Computed values

r2SCAN predicts that MoFeIr2 (I4/mmm) has a magnetization of 0.55 T and a Fermi-level spin polarization of -19 %.
r2SCAN predicts that BaRuF6 (P-1) has a magnetization of 0.20 T.
r2SCAN gives HgCr2Se3S (Imm2) a magnetization of 0.46 T.
r²SCAN+U+rVV10 gives NiI3 (C2/m) a magnetization of 0.16 T and a Fermi-level spin polarization of 12 %.
r2SCAN predicts that Y4RuPd (C2/c) has a magnetization of 0.021 T and a Fermi-level spin polarization of 6 %.
r2SCAN predicts that Li2PaCl6 (P42/mnm) has a magnetization of 0.052 T.
r²SCAN+U gives Cs4NaPu3Br12 (C2/m) a magnetization of 0.25 T and a Fermi-level spin polarization of 100 %.
r2SCAN predicts that RbV4S8 (C2/m) has a magnetization of 0.18 T and a Fermi-level spin polarization of 81 %.
r2SCAN gives WFe3 (P4/mmm) a magnetization of 1.55 T and a Fermi-level spin polarization of 20 %.
r²SCAN+U gives CeHg2Co3F12 (C2/m) a magnetization of 0.10 T.
r2SCAN gives Rh5Pt7 (P-1) a magnetization of 0.40 T and a Fermi-level spin polarization of 21 %.
r2SCAN predicts that Sc3Mg2Ag (P4/mmm) has a magnetization of 0.023 T and a Fermi-level spin polarization of -6 %.
r²SCAN+U gives AcRhPuO6 (P312) a magnetization of 0.17 T.
r2SCAN gives MnPd4Al3 (R-3m) a magnetization of 0.45 T and a Fermi-level spin polarization of -12 %.
r²SCAN+U+rVV10 predicts that KHg2MnBr8 (P-1) has a magnetization of 0.13 T.
r²SCAN+U gives Rb3CaNp2O9 (P3m1) a magnetization of 0.048 T.
r2SCAN predicts that Cr3Co3B4 (Amm2) has a magnetization of 0.36 T and a Fermi-level spin polarization of 5 %.
r²SCAN+U predicts that Ni2Fe3Nb(PO4)6 (R3) has a magnetization of 0.027 T.
r²SCAN+rVV10 predicts that K2PbPuCl8 (Pmmm) has a magnetization of 0.14 T.
r²SCAN+U+rVV10 predicts that LiV2Br6 (P-31m) has a magnetization of 0.26 T and a Fermi-level spin polarization of 100 %.
r²SCAN+U predicts that NiRhF6 (Fm-3m) has a magnetization of 0.30 T.
r2SCAN gives V6WFe (Amm2) a magnetization of 0.12 T and a Fermi-level spin polarization of -31 %.
r2SCAN gives Bi5Al2O12 (C2/m) a magnetization of 0.046 T and a Fermi-level spin polarization of -72 %.
r²SCAN+rVV10 predicts that InNp2Cl8 (C2/m) has a magnetization of 0.29 T and a Fermi-level spin polarization of 100 %.